First-principles data

## Ta3W(PO4)6 in R3
r2SCAN+U results
energy separation to the next valence band of the same spin: 0.00 eV
energy distance to the opposite-spin VBM: 2.67 eV

## weberite-type Ag2MgFeF7
r2SCAN+U results
energy separation to the next valence band of the same spin: 0.00 eV

## K3CmSb2O6 in P-3m1
r2SCAN results
energy separation to the next valence band of the same spin: 0.12 eV

## K3AmF7 in Cm
r2SCAN results
energy separation to the next valence band of the same spin: 0.07 eV
energy distance to the opposite-spin VBM: 1.50 eV

## K2RuBr4Cl2 in C2/m
r2SCAN+rVV10 results
energy separation to the next valence band of the same spin: 0.50 eV

## Gd2CdS4 in Fd-3m
r2SCAN+rVV10 results
energy separation to the next valence band of the same spin: 0.00 eV

## K2NaNpSe4 in P2/m
r2SCAN+rVV10 results
energy separation to the next valence band of the same spin: 0.11 eV

## Cs3GdO3 in C2/m
r2SCAN+rVV10 results
energy separation to the next valence band of the same spin: 0.00 eV

## Sr4EuCl10 in I4/mmm
r2SCAN+rVV10 results
energy separation to the next valence band of the same spin: 0.03 eV

## KCeSiS4 in P21
r2SCAN+rVV10 results
energy separation to the next valence band of the same spin: 0.00 eV
energy distance to the opposite-spin VBM: 1.49 eV

## Li2AgPuCl6 in R3
r2SCAN results
energy separation to the next valence band of the same spin: 0.19 eV
energy distance to the opposite-spin VBM: 1.24 eV

## RbNa2CeCl6 in R3
r2SCAN+U results
energy separation to the next valence band of the same spin: 2.04 eV
energy distance to the opposite-spin VBM: 2.04 eV

## PdCrSnO6 in P42nm
r2SCAN results
energy separation to the next valence band of the same spin: 0.00 eV

## Fe2P2O7 in P21/c
r2SCAN+U results
energy separation to the next valence band of the same spin: 0.00 eV

## RbMnAsCl6 in P312
r2SCAN+U+rVV10 results
energy separation to the next valence band of the same spin: 0.02 eV

## LaMnSbO in P4/nmm
r2SCAN results
energy separation to the next valence band of the same spin: 0.00 eV